## Ga1 In3 P1 Sb3 [R3m]
PET-MAD-S 1.6 (machine-learned potential) results
unit cell volume (hexagonal axes): 744.9 Å³
number of formula units Z: 3
volume per atom: 31.04 Å³

## Cu1 Ti1 V2 [F-43m]
r²SCAN results
unit cell volume: 216.9 Å³
number of formula units Z: 4

## Ag1 Au1 Na2 Te2 [P-6m2]
HSE results
unit cell volume: 161.8 Å³
number of atoms in the cell: 6

## Sc2(SeO3)3·3H2O [R3c]
r²SCAN results
unit cell volume (hexagonal axes): 1684 Å³
number of atoms in the cell: 138
volume per atom: 12.20 Å³

## Cu1 O5 Ti2 [C2/m]
r²SCAN results
unit cell volume (Z = 2): 179.8 Å³
volume per atom: 11.24 Å³

## Hf1 Pt1 Se4 [P2/m]
PBE+D3(BJ) results
unit cell volume (6 atoms): 134.4 Å³

## La1 Ni5 Sn1 [P6_3/mmc]
r²SCAN results
unit cell volume (28 atoms): 413.3 Å³

## In1 N2 Sc1 [C2/m]
GGA-PBEsol results
unit cell volume: 381.6 Å³
number of formula units Z: 8

## Cu3Au-type ScPt3
CHGNet 0.3.0 (machine-learned potential) results
unit cell volume: 65.02 Å³
number of atoms in the cell: 4

## Bi1 Ru1 Se1 [P2_1/c]
r²SCAN results
unit cell volume (12 atoms): 254.5 Å³

## Al1 Mg1 Zr2 [I4/mmm]
rev-vdW-DF2 results
unit cell volume: 161.6 Å³
number of formula units Z: 2

## SnSiGe2 [P-4m2]
r²SCAN results
unit cell volume: 98.94 Å³
number of formula units Z: 1

## N6 Nb1 Ti5 [C2/m]
GGA-PBEsol results
unit cell volume: 228.1 Å³
number of formula units Z: 2

## monoclinic GaTe [C2/m]
PBE+D3(BJ) results
unit cell volume: 708.4 Å³
number of atoms in the cell: 24

## ordered Si0.5Ge0.5 [P3m1]
GGA-PBEsol results
unit cell volume: 170.1 Å³
number of atoms in the cell: 8
volume per atom: 21.26 Å³

## Hf1 S1 Te1 [P3m1]
rev-vdW-DF2 results
unit cell volume (3 atoms): 78.68 Å³
volume per atom: 26.23 Å³